Task: estimate the r²SCAN result for CaGa2SnO6 [R3].
Answer: electron mass m* in the basal (ab) plane 0.27 m₀ and electron m* (∥ c) 0.30 m₀

Q: What does r2SCAN+rVV10 give for Ra2Ca2Bi2S [I4/mmm]?
A: The electron mass m* in the basal (ab) plane is 0.20 m₀ and the electron m* (∥ c) is 1.2 m₀.